Crystal	Space group	Method	Result
CoP2 (cobalt diphosphide)	P21/c, #14	LAK	atomic volume 13 A^3/atom
YNi2	P6/mmm, #191	r2SCAN	electron occupation of the 4d subshell per yttrium atom 2.1; centroid of the occupied Y 4d PDOS (EF = 0) -2.57 eV; electron occupation of the 3d subshell per nickel atom 8.9; centroid of the occupied Ni 3d PDOS (EF = 0) -2.11 eV